With PBEsol, we obtain for hexagonal K₃Bi in #194 (at 2 GPa) (remark: doubtful: the gap is so narrow that the bands may be inverted) a hole effective mass (harmonic mean over directions) of 1.096 m₀.

Calculations on Ag1 Cl1 in #160 with HLE17 yield a hole effective mass (harmonic mean over directions) of 1.205 m₀.

Calculations on ordered ScAl₀.₇₅In₀.₂₅O₃ in #2 with r2SCAN yield a hole effective mass (harmonic mean over directions) of 1.870 m₀ and a highest zone-center phonon frequency of the computed cell of 726.6 cm-1.

Calculations on ordered Ga₀.₆Al₀.₄P₀.₈As₀.₂ in #160 with TPSS yield a hole effective mass (harmonic mean over directions) of 0.246 m₀.

With r2SCAN+D3(BJ)-ATM, we obtain for Rb2MgGeO4 in I-4 a hole effective mass (harmonic mean over directions) of 2.456 m₀ and a highest zone-center phonon frequency of the computed cell of 813.2 cm-1.

Calculations on ordered CaZn₀.₅Cd₀.₅P in #10 (2 + 2 superlattice) with PBEsol (remark: doubtful) yield a hole effective mass (harmonic mean over directions) of 0.812 m₀.

With MN15-L, we obtain for GaAlBP3 in Imm2 a hole effective mass (harmonic mean over directions) of 0.321 m₀.

Calculations on C₁₀H₂₀MgO₁₂ in #2 (at 1 GPa) with LDA yield a hole effective mass (harmonic mean over directions) of 4.279 m₀.

Calculations on Cl6 In1 Tl1 in #5 (-1.2% biaxial strain in the (001) plane) with HSE06+D3 (remark: doubtful) yield a hole effective mass (harmonic mean over directions) of 2.219 m₀.

With r2SCAN, we obtain for Ca4 N4 Sn1 in #2 (remark: doubtful) a hole effective mass (harmonic mean over directions) of 3.157 m₀.

Calculations on Ca1 Mg1 Te2 in #123 with r2SCAN-L yield a hole effective mass (harmonic mean over directions) of 0.320 m₀.

Calculations on S2 Se4 Sn3 in #156 with LDA yield a hole effective mass (harmonic mean over directions) of 0.608 m₀.

Calculations on B1 Ga4 P5 in #160 with r2SCAN+D3(BJ) yield a hole effective mass (harmonic mean over directions) of 0.236 m₀.

Calculations on AuCuGa2TeSe3 in Cm with r2SCAN (remark: doubtful: the gap is so narrow that the bands may be inverted) yield a hole effective mass (harmonic mean over directions) of 0.836 m₀.

With LDA, we obtain for Ca1 Cd1 O3 Zn1 in #11 (remark: doubtful) a hole effective mass (harmonic mean over directions) of 0.889 m₀.

With LDA, we obtain for In2Ga3N5 in Imm2 a hole effective mass (harmonic mean over directions) of 0.914 m₀.

Calculations on ordered PbMgS₀.₅Se₁.₅ in #99 (at 1.5 GPa) with WC yield a hole effective mass (harmonic mean over directions) of 0.337 m₀.

Calculations on Ge1 O8 Pb5 in #2 (-1% biaxial strain in the (001) plane) with r2SCAN+rVV10 (remark: doubtful) yield a hole effective mass (harmonic mean over directions) of 1.532 m₀.

Calculations on In1 O4 Sc1 Zn1 in #160 with LDA yield a hole effective mass (harmonic mean over directions) of 1.953 m₀.

With vdW-DF3-opt2, we obtain for ordered Cs₁.₅Rb₀.₅PdTeSe in #1 a hole effective mass (harmonic mean over directions) of 1.065 m₀ and a mixing energy relative to Cs₃RbPd₂Te₄ and Cs₃RbPd₂Se₄ in the C2 structure of 14.06 meV/atom.

With r2SCAN, we obtain for Cs1 Rb1 S1 in #166 (remark: doubtful) a hole effective mass (harmonic mean over directions) of 2.779 m₀.

With PBEsol, we obtain for Mg1 P2 in #33 a hole effective mass (harmonic mean over directions) of 0.789 m₀, an isotropic shear modulus μ (Hill approximation) of 21.49 GPa, a Hill-averaged Young's modulus of 57.23 GPa, a ν (Hill average) of 0.331 and a vL (polycrystal) of 6.392 km s⁻¹.

With TASK, we obtain for Au1 Li1 Sc1 Tl1 in #216 a hole effective mass (harmonic mean over directions) of 0.311 m₀.

Calculations on ordered BaGaAlSe₂.₅S₁.₅ in #1 with PBEsol yield a hole effective mass (harmonic mean over directions) of 0.622 m₀, an isotropic shear modulus μ (Hill approximation) of 17.25 GPa, a Hill-averaged Young's modulus of 43.79 GPa, a highest zone-center phonon frequency of the computed cell of 446.1 cm-1, a mixing energy relative to BaGaAlS₄ and BaGaAlSe₄ in the P4/nbm structure of 5.290 meV/atom and a ν (Hill average) of 0.269.

With PBEsol, we obtain for AgH2OCl in Pmma (remark: doubtful) a hole effective mass (harmonic mean over directions) of 0.972 m₀.

With r2SCAN, we obtain for Cd3 S2 Se1 in #160 a hole effective mass (harmonic mean over directions) of 0.353 m₀.

With mBEEF, we obtain for CsMgSb in P4/nmm a hole effective mass (harmonic mean over directions) of 0.577 m₀.

Calculations on C₁₀H₄Cl₂N₄S₄ in #14 with LDA (remark: doubtful) yield a hole effective mass (harmonic mean over directions) of 2.403 m₀.

Calculations on C2 I4 O2 Pt2 in #15 (-1.5% biaxial strain in the (001) plane) with rVV10 (remark: doubtful) yield a hole effective mass (harmonic mean over directions) of 1.955 m₀.

Calculations on ordered Mg₀.₂₅Zn₀.₂₅Cd₀.₅S₀.₅Se₀.₅ in #6 with r2SCAN yield a hole effective mass (harmonic mean over directions) of 0.400 m₀, a highest zone-center phonon frequency of the computed cell of 342.9 cm-1 and a mixing energy relative to MgCd₃S₂Se₂ and MgZn₃S₂Se₂ in the Pm structure of 14.13 meV/atom.

With LDA, we obtain for C₃H₆N₈ in #2 (at 1 GPa) (remark: doubtful) a hole effective mass (harmonic mean over directions) of 2.954 m₀.

Calculations on ordered InP₀.₈Sb₀.₂ in #82 with PBEsol yield a hole effective mass (harmonic mean over directions) of 0.073 m₀, an isotropic shear modulus μ (Hill approximation) of 29.42 GPa, a Hill-averaged Young's modulus of 76.01 GPa, an elastic modulus C11 of 93.50 GPa and an elastic modulus C12 of 40.63 GPa.